DFT results

ScGe2 (scandium digermanide) (I4_1/amd) was studied in r2SCAN meta-GGA, where its energy above the ground-state hull equals 24 meV/atom, its energy of cohesion equals 4.50 eV/atom, its total DOS at the Fermi energy equals 0.40 per eV per atom, its γ_bare equals 2.79 mJ/(mol K²) and its crystal density equals 5.72 g/cm3.
CsCl-type RuSi (Pm-3m) was studied in PBEsol+DMFT, where its electronic specific-heat coefficient γ equals 0.514 mJ/(mol K²).
VAu (P4/nmm) (keeping the TiAu lattice) was studied in PBEsol+DMFT, where its electronic specific-heat coefficient γ equals 23.36 mJ/(mol K²).
Within PBEsol+DMFT, a film, in (001) orientation, of Co2Ag2Cu (about 11 Å thick, orientation given in the ordered crystal's axes, with nickel in place of the outermost silver) is found to have an electronic specific-heat coefficient γ of 133.00 mJ/(mol K²).